Calculated properties

- Al₄IrSrSi₂ [P4/mmm]: r²SCAN volume of the conventional unit cell (8 atoms) 147.9 Å³
- Mg2CdPd3Zn2 [Immm]: SevenNet-0 (machine-learned potential) volume of the conventional unit cell (16 atoms) 259.7 Å³
- SnCsI₂Br perovskite [P4/mmm]: MACE-MPA-0 (machine-learned potential) volume of the conventional unit cell (Z = 1) 233.4 Å³
- Hg₃MgSeTe₃ [R3m]: PET-OMat-S (machine-learned potential) volume of the conventional unit cell (hexagonal axes, 24 atoms) 834.3 Å³